First-principles data

crystal & symmetry & system & functional & remark & result \\
\hline
rhombohedral ZnInGaO$_4$ & R3m, no. 160 & temperature: 300, grain: 20 & DFT-HSE06 & - & κ$_L$ along the highest-κ$_L$ direction (BTE, HSE06, 300 K) 25.16 W/mK; orientation-averaged phonon thermal conductivity at room temperature excluding phonon-isotope scattering (BTE with the HSE06 hybrid functional) 23.09 W/mK; four-phonon scattering rate normalized to the total rate for heat-carrying phonons at room temperature (BTE at the HSE06 level) 5.3 %; Λ at κ$_{cum}$/κ$_L$ = 0.5 (HSE06 phonon BTE, 300 K) 141.1 nm; a-axis lattice thermal conductivity at room temperature (BTE, HSE06) 25.16 W/mK; lattice thermal conductivity along the b axis at room temperature from the Boltzmann transport equation with HSE06 25.16 W/mK \\
Mg2Sn2AsP3 & C2 & temperature: 300 & DFT-HSE06 & - & κ$_L$ along the highest-κ$_L$ direction (BTE, HSE06, 300 K) 17.66 W/mK; orientation-averaged phonon thermal conductivity at room temperature excluding phonon-isotope scattering (BTE with the HSE06 hybrid functional) 16.16 W/mK; four-phonon scattering rate normalized to the total rate for heat-carrying phonons at room temperature (BTE at the HSE06 level) 7.4 %; Λ at κ$_{cum}$/κ$_L$ = 0.5 (HSE06 phonon BTE, 300 K) 230.1 nm; a-axis lattice thermal conductivity at room temperature (BTE, HSE06) 17.16 W/mK; lattice thermal conductivity along the b axis at room temperature from the Boltzmann transport equation with HSE06 13.88 W/mK \\
Sr2MnSbO6 & I4/m & temperature: 300 & DFT-HSE06 & without scattering by spins & κ$_L$ along the highest-κ$_L$ direction (BTE, HSE06, 300 K) 3.98 W/mK; orientation-averaged phonon thermal conductivity at room temperature excluding phonon-isotope scattering (BTE with the HSE06 hybrid functional) 3.73 W/mK; a-axis lattice thermal conductivity at room temperature (BTE, HSE06) 3.98 W/mK; lattice thermal conductivity along the b axis at room temperature from the Boltzmann transport equation with HSE06 3.98 W/mK; HSE06 κ$_{ph}$(300 K) along the crystallographic c axis from the Peierls–Boltzmann equation 3.21 W/mK \\